Computed values

YW4B (space group Cm) by r2SCAN → volume of the conventional unit cell (Z = 24) 2330 Å³, volume per atom 16.18 Å³
Hf3Nb3Pd4Al6 (space group Amm2) by HSE06 → volume of the conventional unit cell 558.5 Å³, number of formula units Z 2
FrHg5Cl11 (space group C2/m) by r²SCAN+rVV10 → volume of the conventional unit cell (34 atoms) 955.7 Å³
Sb2BiBrI2 (space group P21) by r2SCAN (remark: doubtful: it relaxed to a cell whose proportions differ from the given one's by over 8%) → volume of the conventional unit cell 435.2 Å³, number of atoms in the cell 12
LaRh2 (space group P63/mmc) by r2SCAN → volume of the conventional unit cell 225.2 Å³, number of atoms in the cell 12
hexagonal YSi2 by r2SCAN → volume of the conventional unit cell (Z = 1) 57.38 Å³
TaFeAs (space group F-43m) by r2SCAN → volume of the conventional unit cell 181.2 Å³, number of atoms in the cell 12
LiYSe2 (space group P3m1) by PBEsol → volume of the conventional unit cell 97.79 Å³, number of formula units Z 1
Cs3NiF6 (space group C2/m) by r²SCAN+U → volume of the conventional unit cell (20 atoms) 405.4 Å³
Zn2SnS4 (space group I-42m) by LDA → volume of the conventional unit cell (14 atoms) 293.0 Å³
TmZn3 (space group Pnma) by r2SCAN → volume of the conventional unit cell 277.6 Å³, number of formula units Z 4, volume per atom 17.35 Å³
ScInO3 (space group R3c) by r2SCAN → volume of the conventional unit cell (hexagonal axes) 366.9 Å³, number of formula units Z 6, volume per atom 12.23 Å³
YAlAs2 (space group P4/mmm) by LDA → volume of the conventional unit cell 85.83 Å³, number of atoms in the cell 4
Mg3FeSi2O8 (space group Pmc21) by SevenNet-0 (machine-learned potential) → volume of the conventional unit cell 305.0 Å³, number of formula units Z 2
α-AlO(OH) by r²SCAN+rVV10 → volume of the conventional unit cell (16 atoms) 116.8 Å³
Zr2SiSb3 (space group P-4m2) by r2SCAN → volume of the conventional unit cell 133.1 Å³, number of atoms in the cell 6
Ba2AlSnS5 (space group Cmc21) by r²SCAN+rVV10 → volume of the conventional unit cell (Z = 4) 926.6 Å³
WV2S6 (space group R-3) by vdW-DF → volume of the conventional unit cell (hexagonal axes) 524.5 Å³, number of atoms in the cell 27
BeZn3S4 (space group R3m) by PBEsol → volume of the conventional unit cell (hexagonal axes) 431.5 Å³, number of atoms in the cell 24
orthorhombic LuFeO3 (space group Pnma) by r²SCAN0 → volume of the conventional unit cell 216.0 Å³, number of atoms in the cell 20, volume per atom 10.80 Å³
Sr2BiTaO6 (space group R-3) by PET-OMAD-S+D3(BJ) (machine-learned potential) → volume of the conventional unit cell (hexagonal axes, Z = 3) 430.3 Å³, volume per atom 14.34 Å³
NbWS2Se2 (space group Pm) by GFN1-xTB (tight binding) → volume of the conventional unit cell (12 atoms) 207.7 Å³
CsCr2NS2 (space group Pmm2) by r2SCAN → volume of the conventional unit cell (6 atoms) 116.2 Å³, volume per atom 19.37 Å³
C6H5ClN2 (space group P-1) by rVV10 → volume of the conventional unit cell 316.9 Å³, number of formula units Z 2, volume per atom 11.32 Å³
RbNaMg2As2 (space group P4mm) by HSE06 → volume of the conventional unit cell 163.1 Å³, number of formula units Z 1
NaGaSn (space group P63/mmc) by SevenNet-l3i5 (machine-learned potential) (remark: doubtful: it relaxed to a cell whose proportions differ from the given one's by over 8%) → volume of the conventional unit cell (6 atoms) 167.4 Å³
KNaFeF4 (space group I4mm) by r2SCAN → volume of the conventional unit cell 206.9 Å³, number of formula units Z 2
Ca2SnSiO4I2 (space group P-1) by r2SCAN → volume of the conventional unit cell 443.4 Å³, number of atoms in the cell 20
Si5Ge (space group P3m1) by PET-OMat-S (machine-learned potential) → volume of the conventional unit cell 125.3 Å³, number of atoms in the cell 6
PtCu6In (space group P-6m2) by BEEF-vdW → volume of the conventional unit cell 111.6 Å³, number of formula units Z 1
BiSb3P4S4 (space group P1) by r²SCAN+rVV10 → volume of the conventional unit cell 318.7 Å³, number of atoms in the cell 12
TiVRhGa (space group F-43m) by PBEsol → volume of the conventional unit cell 225.5 Å³, number of formula units Z 4, volume per atom 14.10 Å³